* Ce$_{2}$Re$_{3}$Si$_{5}$ (space group #128): r²SCAN unit cell volume (Z = 4) 678.8 Å³
* tetragonal Ca4AlBi (space group No. 99): GGA-PBE volume of the unit cell 199.9 Å³, number of formula units Z 1
* Zr3N2 (space group R-3m): OFR2 unit-cell volume (hexagonal axes) 215.3 Å³, number of formula units Z 3, volume per atom 14.35 Å³
* Heusler TiNi2Ga (space group Fm-3m): r²SCAN unit cell volume (Z = 4) 198.5 Å³, volume per atom 12.41 Å³
* Ta2TiC3 (space group P-3m1): GGA-PBE volume of the conventional unit cell (Z = 1) 65.45 Å³
* Mn3GeN (space group I4/mcm): r²SCAN volume of the conventional unit cell (Z = 4) 250.8 Å³
* Ba2RuBO6 (space group Fm-3m): MACE-MPA-0 (machine-learned potential) (remark: not the ground state) conventional cell volume (40 atoms) 474.8 Å³, volume per atom 11.87 Å³
* BaRhSi (space group #198): r2SCAN+rVV10 volume of the conventional unit cell 288.7 Å³, number of atoms in the cell 12, volume per atom 24.06 Å³
* GeSb$_{2}$Se$_{2}$Te$_{2}$ (space group #160): LDA volume of the unit cell (hexagonal axes, 21 atoms) 564.5 Å³
* LiTaOsSn (space group #216): MS2 cell volume (16 atoms) 248.0 Å³
* YRhAuAg (space group #47): GGA-PBEsol conventional cell volume 70.43 Å³, number of formula units Z 1, volume per atom 17.61 Å³
* ScMg2H7 (space group I4/mmm): r²SCAN unit cell volume 156.4 Å³, number of atoms in the cell 20
* antiperovskite Co$_{3}$CuN: optB86b-vdW cell volume (Z = 1) 50.98 Å³
* Ti$_{3}$Ni$_{3}$N (space group #227): r²SCAN unit cell volume (112 atoms) 1316 Å³
* GaAlP$_{2}$ (space group #115): GFN1-xTB (tight binding) unit cell volume 87.69 Å³, number of formula units Z 1, volume per atom 21.92 Å³
* GeSi3 (space group Pmmn): r²SCAN volume of the conventional unit cell 165.8 Å³, number of atoms in the cell 8, volume per atom 20.73 Å³
* antiperovskite Ca3SnO (space group Pm-3m): MACE-MPA-0 (machine-learned potential) cell volume (Z = 1) 115.5 Å³
* alpha-CsPbCl$_{3}$: r2SCAN+D3 cell volume V 179.7 Å³, number of formula units Z 1, volume per atom 35.94 Å³
* RbLiMgO$_{2}$ (space group #12): GGA-PBEsol unit cell volume 275.7 Å³, number of atoms in the cell 20, volume per atom 13.79 Å³
* HfZr$_{3}$CN$_{3}$ (space group #221): GGA-PBEsol conventional cell volume 95.37 Å³, number of atoms in the cell 8
* In$_{2}$TeSe (space group #187): r²SCAN unit cell volume 271.9 Å³, number of atoms in the cell 8, volume per atom 33.99 Å³
* WTiSi3C5 (space group P3m1): OFR2 volume of the unit cell 114.5 Å³, number of atoms in the cell 10, volume per atom 11.45 Å³
* zinc-blende GaN (space group F-43m): CHGNet 0.3.0 (machine-learned potential) volume of the conventional unit cell 93.32 Å³, number of formula units Z 4
* Zr$_{4}$Co$_{4}$Si$_{7}$ (space group #139): r²SCAN volume of the conventional unit cell 835.8 Å³, number of atoms in the cell 60
* rock-salt YN (space group Fm-3m): r2SCAN+rVV10 unit cell volume (Z = 4) 116.6 Å³
* Zn3STe2 (space group P3m1): PET-OMAD-S+D3(BJ) (machine-learned potential) conventional cell volume (Z = 1) 144.7 Å³
* CoPtAl$_{6}$ (space group #187): r²SCAN unit-cell volume (8 atoms) 118.0 Å³
* Ag$_{3}$VO$_{4}$ (space group #44): GGA-PBEsol unit cell volume (16 atoms) 227.4 Å³
* HfSeIBr (space group #62): r2SCAN+rVV10 unit cell volume (16 atoms) 514.1 Å³
* NaLiS (space group #129): r2SCANh conventional cell volume 104.2 Å³, number of formula units Z 2
* Mn$_{2}$Ga$_{2}$AlSi (space group #25): r²SCAN unit-cell volume 81.96 Å³, number of atoms in the cell 6
* Ta$_{8}$Ru$_{3}$Cd (space group #123): MACE-MPA-0 (machine-learned potential) cell volume 208.0 Å³, number of formula units Z 1